First-principles data

Calculations on Rb2PbSi3O9 (space group P6_3/m) with r2SCAN meta-GGA yield a theoretical min. direct gap of 3.42 eV and a theoretical band gap including spin-orbit coupling of 3.18 eV.
With r2SCAN meta-GGA, we obtain for Cs3NaPu2O9 (space group P-3m1) a theoretical min. direct gap of 1.62 eV and a theoretical band gap including spin-orbit coupling of 1.15 eV.
With HSE06 hybrid DFT, we obtain for delta-CsPbI3 (space group Pnma) a theoretical min. direct gap of 3.25 eV, a theoretical band gap including spin-orbit coupling of 2.50 eV and a theoretical minimum direct band gap with spin-orbit coupling of 2.53 eV.
With HSE06 hybrid DFT, we obtain for langasite-type Ca3Ga3TaSi2O14 a theoretical min. direct gap of 5.98 eV.
Calculations on BaPm2PdO5 (barium promethium palladium oxide) (space group P4/mbm) with HSE06 hybrid DFT (remark: 4f levels left out) yield a theoretical min. direct gap of 4.15 eV.
Calculations on Ba2Sr2BiSbO (space group I4mm) with r²SCAN+rVV10 yield a theoretical min. direct gap of 0.79 eV and a theoretical band gap including spin-orbit coupling of 0.37 eV.
Calculations on K2ScP2S7 (space group P-1) with HSE06 hybrid DFT yield a theoretical min. direct gap of 3.28 eV and a theoretical band gap including spin-orbit coupling of 3.24 eV.
With HSE06 hybrid DFT, we obtain for B2P2O7F2 (space group R-3) a theoretical min. direct gap of 9.23 eV.
Calculations on Li3BO3 (space group P2_1/c) with HSEsol yield a theoretical min. direct gap of 7.26 eV.
Calculations on Sr2ZnPtO6 (strontium zinc platinum oxide) (space group C2/m) with HSE06 hybrid DFT yield a theoretical min. direct gap of 0.68 eV.
Calculations on CuGaGe2P4 (space group Pc) with HSE06 hybrid DFT yield a theoretical min. direct gap of 1.50 eV.
With HSE06 hybrid DFT, we obtain for GaOsO4 (gallium osmium oxide) (space group I4_1md) a theoretical min. direct gap of 1.31 eV.
Calculations on BaAu2GeSe4 (space group I222) with HSE06 hybrid DFT yield a theoretical min. direct gap of 1.04 eV and a theoretical band gap including spin-orbit coupling of 1.02 eV.
Calculations on Cs2RbEuF6 (cesium rubidium europium fluoride) (space group P2_1/c) with HSE06 hybrid DFT yield a theoretical min. direct gap of 5.30 eV.
With r²SCAN+rVV10, we obtain for yellow HgI2 (space group Cmc2_1) a theoretical min. direct gap of 2.29 eV and a theoretical band gap including spin-orbit coupling of 1.85 eV. Experiment gives it a band gap of 2.39 eV (β). Experiment gives HgI2 (P42/nmc) a band gap of 2.15 eV (298 K).
Calculations on Sc2SeS2 (space group Immm) with GW (G₀W₀@r²SCAN) yield a theoretical min. direct gap of 3.04 eV, a spectral weight of the quasiparticle peak at the VBM of 0.76, a quasi-particle pole strength at the conduction band bottom of 0.75, a theoretical band gap including spin-orbit coupling of 2.54 eV and a theoretical minimum direct band gap with spin-orbit coupling of 3.03 eV.